First-principles data

Q: What does r²SCAN give for the zirconium nitride Zr$_{3}$N (R$\bar{3}$c, #167)?
A: The unit cell volume (hexagonal axes, Z = 6) is 438.2 Å³.

Q: What does r²SCAN give for PdAg2Sn4 (C2/m)?
A: The unit cell volume (14 atoms) is 314.2 Å³.

Q: What does SevenNet-0 (machine-learned potential) give for ScYAlInO$_{6}$ (R3, #146)?
A: The unit cell volume (hexagonal axes, Z = 3) is 396.0 Å³ and the volume per atom is 13.20 Å³.

Task: estimate the r²SCAN result for InGaF6 (Fm-3m).
Answer: unit cell volume (32 atoms) 493.8 Å³

Task: estimate the r²SCAN result for TlOs$_{2}$O$_{4}$(PO$_{4}$) (P1, #1).
Answer: unit cell volume 488.9 Å³ and number of formula units Z 3

Task: estimate the r2SCAN+rVV10 result for the silver magnesium indium telluride AgMgIn$_{2}$Te$_{4}$ (Fmm2, #42).
Answer: unit cell volume 1090 Å³ and number of formula units Z 4

Q: What does PBE+D3(BJ) give for VPtSe2Te2 (P2/m)?
A: The unit cell volume (6 atoms) is 134.5 Å³ and the volume per atom is 22.42 Å³.

Q: What does r²SCAN give for Al$_{2}$Ge$_{3}$N$_{4}$ (P1, #1)?
A: The unit cell volume is 954.0 Å³ and the number of atoms in the cell is 72.

Task: estimate the PBEsol result for Li (Im$\bar{3}$m, #229).
Answer: unit cell volume (2 atoms) 40.85 Å³ and volume per atom 20.43 Å³

Q: What does HISS give for Ga$_{3}$N$_{2}$P (I$\bar{4}$m2, #119)?
A: The unit cell volume (Z = 2) is 164.2 Å³.

Q: What does PBE give for the lithium beryllium boride LiBe$_{2}$B (Fm$\bar{3}$m, #225)?
A: The unit cell volume is 118.1 Å³ and the number of atoms in the cell is 16.

Q: What does PBEsol give for Ti$_{6}$RhPd intermetallic (Pm$\bar{3}$, #200)?
A: The unit cell volume is 123.2 Å³, the number of atoms in the cell is 8 and the volume per atom is 15.41 Å³.